Calculated properties

Calculations on N substituting for O in B8 baria with r2SCAN with HSE06 band edges yield a unpaired electrons (charge +2) of 1, a unpaired electrons (charge +1) of 0.00, a unpaired electrons (charge 0) of 1 and a unpaired electrons (charge -1) of 0.00. Calculations on orthorhombic Mg2TiSiN4 (Pmn21, #31) with r²SCAN yield a nearest neighbours (Si–N) of 1.75 Å, a nearest neighbours (Ti–N) of 1.88 Å and a nearest neighbours (Mg–N) of 2.04 Å. With r²SCAN, we obtain for rhombohedral Zr3NbC2N2 (R-3m, #166) a reflectance (450 nm) of 19 %, a reflectance (550 nm) of 36 %, a reflectance (633 nm) of 71 % and a reflectance (650 nm) of 75 %. Calculations on AgBSe2 (Cc) with r²SCAN yield a field gradient Vzz (Ag) of -7.83 ×10²¹ V/m², a field gradient's asymmetry (Ag) of 0.87, a field gradient Vzz (B) of 2.14 ×10²¹ V/m², a field gradient's asymmetry (B) of 0.23, a quadrupole coupling size (B) of 2.10 MHz and a highest NQR line (B) of 1.06 MHz.